Computed values

- C7Si4Ti3 [R3m, #160], +2% biaxial strain in the (10-10) plane: r2SCAN meta-GGA c-axis length 56.75 Å, mass density 3.409 g/cm3, average nearest-neighbor distance 1.939 Å, min. Ti–1NN distance 1.989 Å, distance from Ti to its farthest first-shell neighbor 2.125 Å, out-of-plane strain ε⊥ for the (10-10) orientation -1.022 %